Computed values

EuY2O4 [Fd-3m] by r2SCAN => unit cell volume 921.8 Å³, number of atoms in the cell 56
tetragonal SrCaTi$_2$O$_6$ [#121] by r2SCAN+D3(BJ)-ATM => unit cell volume 229.3 Å³, number of formula units Z 2, volume per atom 11.47 Å³
Li3Ni11As7 [Pm] by PBE => unit cell volume 282.4 Å³, number of formula units Z 1
RhAuGa3 [C2/m] by r2SCAN+D3(BJ) => unit cell volume 329.3 Å³, number of atoms in the cell 20, volume per atom 16.47 Å³
Ta2Sn [I4/mmm] by optB88-vdW => unit cell volume (6 atoms) 115.6 Å³
rhombohedral Ba$_4$HfO$_6$ [#167] by r2SCAN => unit cell volume (hexagonal axes) 1207 Å³, number of formula units Z 6
cubic Li$_2$SnCl$_6$ [#225] by SevenNet-0 (machine-learned potential) => unit cell volume 994.2 Å³, number of atoms in the cell 36
D0a MoNi$_3$ by PW91 => unit cell volume (8 atoms) 95.25 Å³, volume per atom 11.91 Å³
orthorhombic CoFe$_2$ [#69] by MEAM (force field) => unit cell volume 138.1 Å³, number of formula units Z 4
hexagonal SrAg$_5$ [#191] by PBEsol => unit cell volume 125.1 Å³, number of atoms in the cell 6
cubic GaSb by r2SCAN+rVV10 => unit cell volume (Z = 4) 227.8 Å³
monoclinic Na$_2$LiSb$_3$S$_6$ [#10] by PBE => unit cell volume 254.5 Å³, number of formula units Z 1
trigonal ZrSeTe [#156] by PBE+D3(BJ) => unit cell volume (3 atoms) 78.74 Å³, volume per atom 26.25 Å³
K3WP3 [P213] by r2SCAN+rVV10 => unit cell volume 838.3 Å³, number of atoms in the cell 28
monoclinic Co$_2$SbAsSe$_2$ [#4] by r2SCAN+rVV10 => unit cell volume 200.7 Å³, number of atoms in the cell 12
hexagonal WRu$_3$ [#194] by PET-OMat-S (machine-learned potential) => unit cell volume 114.7 Å³, number of atoms in the cell 8, volume per atom 14.34 Å³
rhombohedral Ca$_2$Rh$_3$P [#166] by PET-OMat-S (machine-learned potential) => unit cell volume (hexagonal axes) 307.5 Å³, number of atoms in the cell 18, volume per atom 17.08 Å³
tetragonal WCrN [#129] by HSE12s => unit cell volume 62.07 Å³, number of formula units Z 2
vacancy-ordered double perovskite Rb$_2$HfCl$_6$ by r2SCAN+rVV10 => unit cell volume 1008 Å³, number of formula units Z 4
monoclinic LiB$_2$H$_7$ [#5] by r2SCAN => unit cell volume 180.4 Å³, number of formula units Z 2
B3N2As [I-4m2] by PET-OMAD-S (machine-learned potential) => unit cell volume 97.25 Å³, number of atoms in the cell 12, volume per atom 8.104 Å³
baddeleyite-type NbNO [P21/c] by PBEsol => unit cell volume (12 atoms) 126.6 Å³
tetragonal HfZr$_3$C$_4$ [#123] by r2SCAN => unit cell volume 103.4 Å³, number of formula units Z 1, volume per atom 12.93 Å³
HfSiC2 [Cm] by PET-OMAD-S (machine-learned potential) => unit cell volume (32 atoms) 406.8 Å³